Task: estimate the r2SCAN meta-GGA result for Ti4NiC2 (Cmcm).
Answer: Ti–C nearest-neighbor distance 2.11 Å and Ti–Ni nearest-neighbor distance 2.38 Å

Q: What does r2SCAN+rVV10 give for TlCdPaBr<sub>6</sub> (thallium cadmium protactinium bromide) (No. 163)?
A: The Pa–Br nearest-neighbor distance is 2.82 Å, the Cd–Br nearest-neighbor distance is 3.00 Å and the Tl–Br nearest-neighbor distance is 3.26 Å.

Task: estimate the r2SCAN+rVV10 result for C<sub>19</sub>H<sub>15</sub>N<sub>3</sub>O<sub>2</sub> (No. 2).
Answer: C–H nearest-neighbor distance 1.08 Å, C–O nearest-neighbor distance 1.32 Å, C–N nearest-neighbor distance 1.33 Å and C–C nearest-neighbor distance 1.37 Å

Task: estimate the r2SCAN meta-GGA result for CrPt2Zn (I4/mmm).
Answer: Cr–Pt nearest-neighbor distance 2.70 Å and Pt–Zn nearest-neighbor distance 2.70 Å

Task: estimate the r2SCAN meta-GGA result for TaPd2Au (Pmmm).
Answer: Pd–Pd nearest-neighbor distance 2.76 Å, Ta–Pd nearest-neighbor distance 2.79 Å and Pd–Au nearest-neighbor distance 2.83 Å

Task: estimate the r2SCAN+rVV10 result for BaMgS<sub>2</sub> (barium magnesium sulfide) (No. 129).
Answer: Mg–S nearest-neighbor distance 2.40 Å and Ba–S nearest-neighbor distance 3.06 Å

Task: estimate the r2SCAN meta-GGA result for intermetallic NiPd<sub>6</sub>Au<sub>2</sub> (No. 12).
Answer: Ni–Pd nearest-neighbor distance 2.67 Å, Pd–Pd nearest-neighbor distance 2.68 Å and Pd–Au nearest-neighbor distance 2.77 Å

Task: estimate the r2SCAN meta-GGA result for Li<sub>2</sub>NbP<sub>2</sub>O<sub>8</sub> (No. 58).
Answer: P–O nearest-neighbor distance 1.49 Å, Li–O nearest-neighbor distance 1.80 Å and Nb–O nearest-neighbor distance 2.00 Å

Task: estimate the r2SCAN+U result for Li<sub>2</sub>Mn<sub>3</sub>RhO<sub>8</sub> (lithium manganese rhodium oxide) (No. 12).
Answer: Mn–O nearest-neighbor distance 1.91 Å, Li–O nearest-neighbor distance 1.95 Å and Rh–O nearest-neighbor distance 2.04 Å

Task: estimate the r2SCAN meta-GGA result for CaMgCu4 (F-43m).
Answer: Cu–Cu nearest-neighbor distance 2.52 Å, Ca–Cu nearest-neighbor distance 2.98 Å and Mg–Cu nearest-neighbor distance 2.98 Å

Q: What does r2SCAN meta-GGA give for Th3Ir2Ge4 (C2/m)?
A: The Ir–Ge nearest-neighbor distance is 2.45 Å, the Th–Ir nearest-neighbor distance is 2.97 Å and the Th–Ge nearest-neighbor distance is 3.04 Å.

Q: What does r2SCAN meta-GGA give for intermetallic NbIr<sub>4</sub>Zn<sub>3</sub> (No. 123)?
A: The Ir–Zn nearest-neighbor distance is 2.62 Å and the Nb–Ir nearest-neighbor distance is 2.66 Å.

Task: estimate the r2SCAN+rVV10 result for ordered W<sub>0.75</sub>Mo<sub>0.25</sub>Te<sub>1.5</sub>Se<sub>0.5</sub> (No. 187).
Answer: W–Se nearest-neighbor distance 2.57 Å, Mo–Te nearest-neighbor distance 2.71 Å and W–Te nearest-neighbor distance 2.71 Å

Q: What does r2SCAN+U give for RbK4Pu3O12 (I4/m, no. 87)?
A: The Pu–O nearest-neighbor distance is 1.81 Å, the Rb–O nearest-neighbor distance is 2.57 Å and the K–O nearest-neighbor distance is 2.84 Å.

Task: estimate the r2SCAN meta-GGA result for Np<sub>2</sub>CmO<sub>6</sub> (No. 164).
Answer: Np–O nearest-neighbor distance 2.15 Å and d<sub>NN</sub>(Cm–O) 2.42 Å

Task: estimate the r2SCAN meta-GGA result for Li<sub>3</sub>Ag<sub>3</sub>ZnF<sub>8</sub> (lithium silver zinc fluoride) (No. 166).
Answer: Li–F nearest-neighbor distance 2.01 Å, Zn–F nearest-neighbor distance 2.02 Å and Ag–F nearest-neighbor distance 2.46 Å

Q: What does r2SCAN meta-GGA give for Zr5Ge4 (P63/mcm)?
A: The Zr–Ge nearest-neighbor distance is 2.68 Å and the Zr–Zr nearest-neighbor distance is 2.86 Å.

Q: What does r2SCAN+rVV10 give for Tl2PtI4Br2 (C2/m)?
A: The Pt–Br nearest-neighbor distance is 2.49 Å, the Pt–I nearest-neighbor distance is 2.68 Å and the Tl–Br nearest-neighbor distance is 3.34 Å.

Task: estimate the r2SCAN meta-GGA result for TaNb2Ge6 (C222).
Answer: Ge–Ge nearest-neighbor distance 2.66 Å, Nb–Ge nearest-neighbor distance 2.68 Å and Ta–Ge nearest-neighbor distance 2.68 Å

Q: What does r2SCAN meta-GGA give for Sc3SiC3 (Cmcm)?
A: The Si–C nearest-neighbor distance is 1.85 Å and the Sc–C nearest-neighbor distance is 2.18 Å.

Task: estimate the r2SCAN meta-GGA result for goosecreekite (CaAl<sub>2</sub>Si<sub>6</sub>O<sub>16</sub>·5H<sub>2</sub>O).
Answer: H–O nearest-neighbor distance 0.97 Å, Si–O nearest-neighbor distance 1.59 Å, Al–O nearest-neighbor distance 1.74 Å and Ca–O nearest-neighbor distance 2.34 Å

Task: estimate the r2SCAN meta-GGA result for intermetallic RhPt<sub>2</sub>Zn<sub>5</sub> (No. 139).
Answer: Pt–Zn nearest-neighbor distance 2.64 Å, Rh–Zn nearest-neighbor distance 2.68 Å and Zn–Zn nearest-neighbor distance 2.68 Å

Q: What does r2SCAN+rVV10 give for Rb<sub>2</sub>SiTe<sub>3</sub> (No. 2)?
A: The Si–Te nearest-neighbor distance is 2.46 Å and the Rb–Te nearest-neighbor distance is 3.61 Å.

Q: What does r2SCAN+rVV10 give for C<sub>17</sub>H<sub>14</sub>CuN<sub>3</sub>S (No. 2)?
A: The H–C nearest-neighbor distance is 1.08 Å, the N–C nearest-neighbor distance is 1.17 Å, the C–C nearest-neighbor distance is 1.39 Å, the C–S nearest-neighbor distance is 1.64 Å and the N–Cu nearest-neighbor distance is 1.91 Å.

Task: estimate the r2SCAN meta-GGA result for intermetallic Ca<sub>3</sub>Pd<sub>3</sub>Zn<sub>2</sub> (No. 63).
Answer: Pd–Zn nearest-neighbor distance 2.54 Å and Ca–Pd nearest-neighbor distance 3.02 Å

Task: estimate the r2SCAN meta-GGA result for Y<sub>4</sub>Cu<sub>2</sub>AuSb<sub>8</sub> (yttrium copper gold antimonide) (No. 121).
Answer: Cu–Sb nearest-neighbor distance 2.65 Å, Au–Sb nearest-neighbor distance 2.76 Å, Sb–Sb nearest-neighbor distance 3.05 Å and Y–Sb nearest-neighbor distance 3.15 Å

Q: What does r2SCAN meta-GGA give for intermetallic TiPdZnIn (No. 216)?
A: The Pd–In nearest-neighbor distance is 2.77 Å, the Ti–Pd nearest-neighbor distance is 2.77 Å and the Ti–Zn nearest-neighbor distance is 2.77 Å.

Q: What does r2SCAN meta-GGA give for Na3Cd2PtO6 (C2/m)?
A: The Pt–O nearest-neighbor distance is 2.00 Å, the Cd–O nearest-neighbor distance is 2.30 Å and the Na–O nearest-neighbor distance is 2.33 Å.

Task: estimate the r2SCAN+rVV10 result for Y<sub>4</sub>BiAs<sub>3</sub> (yttrium bismuth arsenide) (No. 194).
Answer: Y–As nearest-neighbor distance 2.88 Å and Y–Bi nearest-neighbor distance 3.15 Å

Task: estimate the r2SCAN+rVV10 result for SnSO<sub>4</sub> (No. 62).
Answer: S–O nearest-neighbor distance 1.46 Å and Sn–O nearest-neighbor distance 2.24 Å

Task: estimate the r2SCAN meta-GGA result for intermetallic HfTa<sub>2</sub>Mn<sub>3</sub> (No. 123).
Answer: Ta–Mn nearest-neighbor distance 2.61 Å and Hf–Mn nearest-neighbor distance 2.72 Å

Q: What does r2SCAN meta-GGA give for intermetallic Fe<sub>2</sub>CoRh<sub>8</sub> (No. 12)?
A: The Fe–Rh nearest-neighbor distance is 2.61 Å, the Rh–Rh nearest-neighbor distance is 2.63 Å and the Co–Rh nearest-neighbor distance is 2.64 Å.